First-principles data

FePt (space group Amm2, No. 38) by OFR2 (remark: another spin order may be lower) → magnetic moment per formula unit 3.31 μB
CsNiWBr6 (space group F-43m, No. 216) by r2SCAN+rVV10 (remark: the magnetic order is undecided) → net moment per formula unit 0.00 μB